## Sc₄GeTe₄ in C2/m
r²SCAN+rVV10, quasi-harmonic to first order results
average linear thermal expansion coefficient from 300 to 1000 K calculated with r2SCAN: 12.4 10⁻⁶/K
(∂P/∂T)_V at 300 K (r2SCAN): 1.83 MPa/K
average Grüneisen parameter at 300 K (r2SCAN): 1.23
mean linear thermal expansion coefficient at 300 K from r2SCAN: 12.1 10⁻⁶/K
r2SCAN a-axis CTE at 300 K: 12.0 10⁻⁶/K
linear thermal expansion coefficient along the b axis at 300 K (r2SCAN): 12.4 10⁻⁶/K

## BaNi₂ in P2₁/m
r²SCAN+rVV10, quasi-harmonic to first order results
average linear thermal expansion coefficient from 300 to 1000 K calculated with r2SCAN: 10.9 10⁻⁶/K
(∂P/∂T)_V at 300 K (r2SCAN): 0.58 MPa/K
average Grüneisen parameter at 300 K (r2SCAN): 0.40
average linear thermal expansion coefficient at 300 K (dispersion-corrected r2SCAN): 10 10⁻⁶/K